Computed values

Calculations on tetragonal AsP₂Y₃ (I4/mmm) with DFT (r2SCAN) yield an elastic stiffness constant C11 of 165 GPa, an elastic stiffness constant C12 of 65.7 GPa, an elastic stiffness constant C13 of 29.9 GPa, an elastic stiffness constant C33 of 202 GPa, an elastic stiffness constant C44 of 49.5 GPa and an elastic stiffness constant C66 of 85.8 GPa.
With DFT (r2SCAN), we obtain for Zr4CoCuP2 (Pm) an elastic stiffness constant C44 of 118 GPa, an elastic stiffness constant C55 of 86.8 GPa, an elastic stiffness constant C66 of 97.0 GPa, an elastic stiffness constant C15 of -7.0 GPa, an elastic stiffness constant C25 of 6.1 GPa and an elastic stiffness constant C35 of -10.3 GPa.
Calculations on tetragonal Al₉Sc₂Zn (P4/mmm) with DFT (r2SCAN) yield an elastic stiffness constant C11 of 144 GPa, an elastic stiffness constant C12 of 78.8 GPa, an elastic stiffness constant C13 of 54.4 GPa, an elastic stiffness constant C33 of 154 GPa, an elastic stiffness constant C44 of 23.2 GPa and an elastic stiffness constant C66 of 63.4 GPa.
Calculations on YTi2Rh4Al (R-3m) with DFT (r2SCAN) yield an elastic stiffness constant C11 of 229 GPa, an elastic stiffness constant C12 of 148 GPa, an elastic stiffness constant C13 of 104 GPa, an elastic stiffness constant C33 of 125 GPa, an elastic stiffness constant C44 of 32.2 GPa and an elastic stiffness constant C14 of -28.1 GPa.
Calculations on monoclinic Ba₃Sb₃Sc (P2₁/c) with r²SCAN+rVV10 yield an elastic stiffness constant C46 of 0.7 GPa.
With DFT (r2SCAN), we obtain for monoclinic Cu₂Se₃Si (Cc) an elastic stiffness constant C11 of 124 GPa, an elastic stiffness constant C12 of 49.0 GPa, an elastic stiffness constant C13 of 42.2 GPa, an elastic stiffness constant C22 of 128 GPa, an elastic stiffness constant C23 of 45.0 GPa and an elastic stiffness constant C33 of 124 GPa.
Calculations on monoclinic AsBePSi (Cc) with DFT (r2SCAN) yield an elastic stiffness constant C46 of -1.0 GPa.
Calculations on cubic Ag₃Se₄Ta (P4̄3m) with r²SCAN+rVV10 yield an elastic stiffness constant C11 of 48.7 GPa, an elastic stiffness constant C12 of 11.1 GPa and an elastic stiffness constant C44 of 5.8 GPa.
With r²SCAN+U, we obtain for pyrochlore Mn₂O₇Tl₂ an elastic stiffness constant C11 of 327 GPa, an elastic stiffness constant C12 of 131 GPa and an elastic stiffness constant C44 of 84.1 GPa.
Calculations on tetragonal Ni₄P₂Tm (P4₂/mnm) with DFT (r2SCAN) yield an elastic stiffness constant C11 of 268 GPa, an elastic stiffness constant C12 of 136 GPa, an elastic stiffness constant C13 of 148 GPa, an elastic stiffness constant C33 of 299 GPa, an elastic stiffness constant C44 of 102 GPa and an elastic stiffness constant C66 of 93.8 GPa.
Calculations on tetragonal AlMoZr₂ (P4/mmm) with DFT (r2SCAN) yield an elastic stiffness constant C11 of 212 GPa, an elastic stiffness constant C12 of 96.4 GPa, an elastic stiffness constant C13 of 90.5 GPa, an elastic stiffness constant C33 of 177 GPa, an elastic stiffness constant C44 of 42.9 GPa and an elastic stiffness constant C66 of 64.3 GPa.
With DFT (r2SCAN), we obtain for tetragonal Co₄Fe₃ (I4/mmm) an elastic stiffness constant C11 of 318 GPa, an elastic stiffness constant C12 of 146 GPa, an elastic stiffness constant C13 of 145 GPa, an elastic stiffness constant C33 of 319 GPa, an elastic stiffness constant C44 of 154 GPa and an elastic stiffness constant C66 of 155 GPa.